tetragonal TmFe2B2 (I4/mmm, tetragonal); r²SCAN; nearest neighbours (B–B) 2.07 Å; nearest neighbours (Fe–B) 2.17 Å; nearest neighbours (Tm–B) 2.65 Å
K2HgSiS4 (C2); r2SCAN+rVV10; nearest neighbours (Si–S) 2.10 Å; nearest neighbours (Hg–S) 2.38 Å; nearest neighbours (K–S) 3.01 Å
hexagonal Ta2CuGa3 (P6_3/mmc, hexagonal); r²SCAN; nearest neighbours (Cu–Ga) 2.48 Å; nearest neighbours (Ga–Ga) 2.48 Å; nearest neighbours (Ta–Ga) 2.89 Å
tetragonal Sc2InGa2 (P4/mbm, tetragonal); r²SCAN; nearest neighbours (Ga–Ga) 2.47 Å; nearest neighbours (In–Ga) 2.74 Å; nearest neighbours (Sc–Ga) 2.86 Å
Nb3Sb3O13 (Cm); r²SCAN; nearest neighbours (Nb–O) 1.87 Å; nearest neighbours (Sb–O) 1.94 Å
HfP2 (Pnma); r²SCAN; nearest neighbours (P–P) 2.35 Å; nearest neighbours (Hf–P) 2.68 Å
orthorhombic Ta2Nb3Ru (Cmmm, orthorhombic); r²SCAN; nearest neighbours (Nb–Ru) 2.75 Å; nearest neighbours (Ta–Nb) 2.80 Å
tetragonal PdAu5Bi4 (I4, tetragonal); r²SCAN; nearest neighbours (Au–Au) 2.78 Å; nearest neighbours (Pd–Au) 2.82 Å; nearest neighbours (Au–Bi) 2.90 Å
monoclinic Ba8AuZn2 (C2/m, monoclinic); r²SCAN; nearest neighbours (Ba–Zn) 3.35 Å; nearest neighbours (Ba–Au) 3.45 Å
trigonal CsTbCdCl6 (P312, trigonal); r2SCAN+rVV10; nearest neighbours (Cd–Cl) 2.63 Å; nearest neighbours (Tb–Cl) 2.65 Å; nearest neighbours (Cs–Cl) 3.43 Å
monoclinic C13H11Cl2N2Sb (P2_1/m, monoclinic); r2SCAN+rVV10; nearest neighbours (H–C) 1.08 Å; nearest neighbours (N–C) 1.33 Å; nearest neighbours (C–C) 1.36 Å; nearest neighbours (C–Sb) 2.14 Å; nearest neighbours (H–Cl) 2.55 Å
tetragonal Mg5Pt4Zn4 (I4/m, tetragonal); r²SCAN; nearest neighbours (Pt–Zn) 2.55 Å; nearest neighbours (Mg–Pt) 2.61 Å
cubic MnCo3 (Fm-3m, cubic); r²SCAN; nearest neighbours (Co–Co) 2.46 Å; nearest neighbours (Mn–Co) 2.46 Å
triclinic Ba4Fe4O11 (P1, triclinic); r2SCAN+U; nearest neighbours (Fe–O) 1.79 Å; nearest neighbours (Ba–O) 2.64 Å
CuW2Cl10 (P-1); r2SCAN+U+rVV10; nearest neighbours (Cu–Cl) 2.29 Å; nearest neighbours (W–Cl) 2.29 Å
tetragonal Ga(NO2)(NO3)4 (I-4, tetragonal); r2SCAN+rVV10; nearest neighbours (N–O) 1.12 Å; nearest neighbours (Ga–O) 1.88 Å
RbScCr2O8 (C2/m); r²SCAN; nearest neighbours (Cr–O) 1.60 Å; nearest neighbours (Sc–O) 2.08 Å; nearest neighbours (Rb–O) 2.95 Å
cubic Mn2VSi (Fm-3m, cubic); r²SCAN; nearest neighbours (Mn–Si) 2.44 Å; nearest neighbours (Mn–V) 2.44 Å
cubic NbWZn4 (F-43m, cubic); r²SCAN; nearest neighbours (Zn–Zn) 2.46 Å; nearest neighbours (Nb–Zn) 2.89 Å; nearest neighbours (W–Zn) 2.89 Å
Rb3K2CuSb2 (R-3m); r2SCAN+rVV10; nearest neighbours (Cu–Sb) 2.48 Å; nearest neighbours (Rb–Cu) 3.55 Å; nearest neighbours (K–Sb) 3.57 Å; nearest neighbours (Rb–K) 3.74 Å
Al2SeS2 (I41md); r2SCAN+rVV10; nearest neighbours (Al–S) 2.27 Å; nearest neighbours (Al–Se) 2.34 Å
hilgardite-type Eu2B5O9Cl; r²SCAN; nearest neighbours (B–O) 1.35 Å; nearest neighbours (Eu–O) 2.51 Å; nearest neighbours (Eu–Cl) 2.95 Å
Y5Rh4Zn (P4/mmm); r²SCAN; nearest neighbours (Y–Rh) 2.95 Å; nearest neighbours (Y–Zn) 3.06 Å
LiCeI3 (P21/m); r2SCAN+U; nearest neighbours (Li–I) 2.77 Å; nearest neighbours (Ce–I) 3.21 Å
rhombohedral CaLa4Y3Te8 (R-3m, rhombohedral); r2SCAN+rVV10; nearest neighbours (Y–Te) 3.09 Å; nearest neighbours (Ca–Te) 3.10 Å; nearest neighbours (La–Te) 3.23 Å
Ti2MoMn (P4/mmm); r²SCAN; nearest neighbours (Ti–Mo) 2.70 Å; nearest neighbours (Ti–Mn) 2.76 Å
triclinic C18H13NO4 (P-1, triclinic); r2SCAN+rVV10; nearest neighbours (H–O) 0.97 Å; nearest neighbours (C–H) 1.08 Å; nearest neighbours (C–O) 1.20 Å; nearest neighbours (C–C) 1.36 Å; nearest neighbours (C–N) 1.40 Å
monoclinic ZnPaBr6 (C2/m, monoclinic); r2SCAN+rVV10; nearest neighbours (Zn–Br) 2.60 Å; nearest neighbours (Pa–Br) 2.76 Å
cubic YAgHgCd (F-43m, cubic); r²SCAN; nearest neighbours (Ag–Cd) 3.04 Å; nearest neighbours (Y–Ag) 3.04 Å; nearest neighbours (Y–Hg) 3.04 Å
hexagonal Y2RhSi3 (P6/mmm, hexagonal); r²SCAN; nearest neighbours (Rh–Si) 2.34 Å; nearest neighbours (Y–Si) 3.09 Å
monoclinic Cs2PuCl4F2 (C2/m, monoclinic); r2SCAN+rVV10; nearest neighbours (Pu–F) 2.09 Å; nearest neighbours (Pu–Cl) 2.63 Å; nearest neighbours (Cs–F) 3.00 Å
monoclinic AgAu2Zn6 (C2/m, monoclinic); r²SCAN; nearest neighbours (Zn–Zn) 2.63 Å; nearest neighbours (Au–Zn) 2.64 Å; nearest neighbours (Ag–Zn) 2.65 Å